Calculations on CoCrV2O8 [C2/m] with r²SCAN (remark: another spin order may be lower) yield a total magnetic moment per formula unit of 1.00 μ_B.

With r2SCAN+U, we obtain for monoclinic Li4Ni3Mn3W2O16 [#8] a total magnetic moment per formula unit of 1.00 μ_B.

Calculations on orthorhombic barium lutetium nickel oxide BaLu2NiO5 [#71] with HSE06 (remark: other calculations of this phase find no net moment) yield a total magnetic moment per formula unit of 2.00 μ_B.

Calculations on rhombohedral SnSO3 [#148] with r2SCANh yield a total magnetic moment per formula unit of 0.00 μ_B.